DFT results

crystal	space group	functional	electron-phonon coupling λ in r2SCAN
cerium iridium platinum silicide CeIrPt4Si	P4/mmm	linear response in r²SCAN	0.18
Sr-Pt-In compound SrPtIn3	I4mm	linear response in r²SCAN	0.49
rock-salt hafnium nitride	Fm-3m	linear response in r²SCAN	0.96
Li-Zr-Ru-Sn compound LiZrRuSn	F-43m	linear response in r²SCAN	0.95